First-principles data

Formula, Symmetry, Case, Functional, Remark, Result
ThGeO4, I41/a, "(110) surface, ending in 2 O over ThGe", r2SCAN, -, filled surface states above valence top 0.85 eV; tensile surface stress averaged over directions -0.3 N/m
germanium (Ge), #57, -, r2SCAN, -, formation energy 0.07 eV/atom
Li2CaTa2O7, Pnma, -, r2SCAN, -, hole mass (along b) 3.7 m_e; hole mass (along a) 5.6 m_e; hole mass (along c) 8.0 m_e
Ag2SnSe2S, Cmc21, N on Se's site, r2SCAN+rVV10 with HSE06 band edges, further charges may be stable, transition level above valence band (0/-1) 0.55 eV; transition level below conduction band (0/-1) 0.26 eV